Calculated properties

Experimentally, SmN (Fm-3m) has a density of 8.5 g/cm³.
Task: estimate the r2SCAN result for SmN (P63mc).
Answer: theoretical density 7.25 g/cm³ and energy above the convex hull of competing phases 81 meV per atom

Task: estimate the r2SCAN+rVV10 result for orthorhombic BaI2 (Pnma).
Answer: ratio of bulk to shear moduli (K/G) 2.53, longitudinal wave speed cL 2.67 km s⁻¹, sound velocity vT (shear mode) 1.36 km s⁻¹, Debye velocity 1.52 km s⁻¹, Debye temperature 131 K and κL,min 0.25 W m⁻¹ K⁻¹